Simulation summary

Crystal & Space group & System & Method & Result \\
\hline
Cu$_{3}$Si & No. 139 & - & r²SCAN & N(E$_{F}$) 0.29 per eV per atom \\
C7H6ClNS & P-1 & - & r²SCAN+SOC & VB spin splitting 0.00 meV; valence-band spin-splitting constant 0.00 eV Å; energy separation of the spin-split conduction bands 0.00 meV; CB spin-splitting coefficient α 0.00 eV Å \\
W$_{4}$TiC$_{5}$ & No. 187 & - & rVV10 & average DOS within approximately ±0.2 eV of the Fermi level 0.319 states/eV per atom; electron spin polarization in an energy window around E$_{F}$ 25.33 %; largest atomic spin magnetic moment 0.402 μB \\
Ba8HfTi7O24 & I4mm & electrons & HSE06+SOC & thermopower at 300 K for a doping level of 1e+18 cm⁻³ -524 μV/K; thermopower at 300 K for a doping level of 1e+19 cm⁻³ -325 μV/K; thermopower at 300 K for a doping level of 1e+20 cm⁻³ -131 μV/K; thermopower at 300 K for a doping level of 1e+21 cm⁻³ -19 μV/K \\
rhombohedral Rb₂InBiI₆ & R3 & - & LDA & CBM effective mass 0.20 m_e \\
Sr$_{3}$Ir$_{4}$In$_{4}$ & No. 217 & - & r²SCAN & L* 75; CIE a* 1; b* value 18; CIELAB chroma C* 18 \\
Nb2W & I4/mmm & - & HSE & average DOS within approximately ±0.2 eV of the Fermi level 0.827 states/eV per atom; average Fermi velocity 6.007 10⁵ m/s \\
InAl$_{5}$ & No. 123 & - & GGA-PBEsol & lowest q = 0 optical phonon frequency ν$_{opt}$ (minus sign if imaginary) 35.42 cm-1; phonon contribution to the basal-plane electrical resistivity at 300 K 4.053 uOhm cm; phonon resistivity ρ$_{ph}$ parallel to c at T = 300 K 5.283 uOhm cm; λ 0.581; average distance an electron travels between collisions at 300 K 13.27 nm \\